trigonal yttrium magnesium phosphide (Y2Mg3P4) in P3m1, trigonal, temperature: 300, mass of: Y, mass: 159.0 by Boltzmann equation in PET-MAD, on a structure that the potential relaxed and DFT didn't, with Y's mass set to 159 -> share of the lattice thermal conductivity that is tunnelling between modes at 300 K by the Boltzmann equation in a learned potential, with one element's mass changed 5 %, share of the heat-carrying phonons' scattering that is by four-phonon collisions at 300 K by the Boltzmann equation in a learned potential, with one element's mass changed 8 %, free path beyond which half of the heat is carried at 300 K by the Boltzmann equation in a learned potential, with one element's mass changed 51.6 nm